Calculations on SnPbSi2Ge4 (space group Cm) with GFN1-xTB (tight binding) yield a unit-cell volume (Z = 2) of 419.0 Å³ and a volume per atom of 26.19 Å³.
With r²SCAN+rVV10, we obtain for WRuAl2 (space group I4/mmm) a unit-cell volume (8 atoms) of 115.8 Å³.
With PBEsol, we obtain for SiGeN2O (space group P21) a unit-cell volume (10 atoms) of 128.9 Å³.
With LDA, we obtain for AgZnGa (space group P3m1) a unit-cell volume of 45.91 Å³ and a number of formula units Z of 1.
With MACE-MPA-0 (machine-learned potential), we obtain for PtNiSi2 (space group Pmn21) a unit-cell volume (8 atoms) of 110.4 Å³ and a volume per atom of 13.80 Å³.
Calculations on Mg6Rh2Pt (space group P-3m1) with SOGGA11 yield a unit-cell volume of 158.5 Å³ and a number of formula units Z of 1.
With r2SCAN, we obtain for InGaZnO4 (IGZO) (space group R3m) a unit-cell volume (hexagonal axes) of 246.2 Å³ and a number of formula units Z of 3.
Calculations on TeSe (space group P63/mmc) with r²SCAN-L yield a unit-cell volume (Z = 2) of 108.1 Å³ and a volume per atom of 27.02 Å³.